First-principles data

BaTi2SnO6 (P4/mmm) by PBEsol -> conventional cell volume (Z = 1) 122.1 Å³, volume per atom 12.21 Å³
Ti3NbPd2 (P4/mmm) by HSE06 -> unit cell volume (Z = 1) 96.65 Å³, volume per atom 16.11 Å³